Na$_2$Li$_4$Ti$_4$Te$_9$ (space group P3m1) was studied in r²SCAN (remark: the magnetic order is undecided), where its magnetic moment equals 4.14 μB per formula unit.
Within r2SCAN+rVV10, CdFe2S4 (space group I-42m) is found to have a magnetic moment of 0.00 μB per formula unit.
NbFe$_2$B$_4$ (space group Immm) was studied in r²SCAN, where its magnetic moment equals 0.00 μB per formula unit.
Within r²SCAN, Ba(N3)2 (space group Fddd) is found to have a magnetic moment of 0.00 μB per formula unit.
Within r²SCAN, ZnAlCrS4 (space group Imma) is found to have a magnetic moment of 0.00 μB per formula unit.
Y$_2$Bi$_2$O$_7$ (space group P2$_1$) was studied in r²SCAN, where its magnetic moment equals 0.00 μB per formula unit.
Within HSEsol, UNiGa$_5$ (space group P4/mmm) (remark: not the ground state) is found to have a magnetic moment of 1.99 μB per formula unit.
CdGeN$_2$ (space group I$\bar{4}$2d) was studied in HSE06, where its magnetic moment equals 0.00 μB per formula unit.
Within r2SCAN+rVV10, CaVI$_4$ (space group P2/m) (remark: another spin order may be lower) is found to have a magnetic moment of 3.0 μB per formula unit.
Within SOGGA, EuAl$_2$Ge$_2$ (space group P$\bar{3}$m1) is found to have a magnetic moment of 6.86 μB per formula unit.
Within r²SCAN, CsKSr$_2$F$_6$ (space group Pmc2$_1$) is found to have a magnetic moment of 0.00 μB per formula unit.
Within r2SCAN+rVV10, Co$_2$SnAs (space group P2$_1$/c) (remark: the magnetic order is undecided) is found to have a magnetic moment of 0.00 μB per formula unit.
Within r²SCAN, full-Heusler ScPd$_2$Pb is found to have a magnetic moment of 0.00 μB per formula unit.
Within r2SCAN+rVV10, Sm$_3$Sc(HO$_2$)(SeO$_4$)$_4$(OH)$_3$·4H$_2$O (space group P1) (remark: 4f moments left out) is found to have a magnetic moment of 0.00 μB per formula unit.
Within r²SCAN, Ba$_2$La$_3$As$_2$S$_3$ (space group I4/mmm) is found to have a magnetic moment of 0.00 μB per formula unit.
MgZnPbMnO$_6$ (space group R3) was studied in B1WC (remark: another spin order may be lower), where its magnetic moment equals 3.0 μB per formula unit.